Simulation summary

Within r²SCAN+rVV10, Ba8IrF2 (space group #12) is found to have a volume of the unit cell of 1063 Å³, a number of formula units Z of 2 and a volume per atom of 48.33 Å³.
Within PET-OMat-S (machine-learned potential), La2Ni2Zn (space group #12) is found to have a unit cell volume (Z = 2) of 206.4 Å³.
B2AsS (space group P-3m1) was studied in r²SCAN+rVV10, where its unit cell volume equals 110.9 Å³ and its number of atoms in the cell equals 8.
Within r2SCAN, BaGa2Se4 (space group #66) is found to have a unit cell volume of 823.8 Å³ and a number of formula units Z of 4.
Within SevenNet-0 (machine-learned potential), In3Ga2N3Sb2 (space group #44) is found to have a cell volume of 405.3 Å³ and a number of atoms in the cell of 20.
Within r2SCAN, Cr3Si-type V3Ge is found to have a unit cell volume of 106.2 Å³, a number of atoms in the cell of 8 and a volume per atom of 13.27 Å³.
InGaSe3 (space group #161) was studied in MACE-MPA-0 (machine-learned potential), where its unit cell volume (hexagonal axes) equals 738.2 Å³, its number of atoms in the cell equals 30 and its volume per atom equals 24.61 Å³.
CsNa4Br5 (space group #12) was studied in r²SCAN+rVV10, where its cell volume equals 605.4 Å³ and its number of formula units Z equals 2.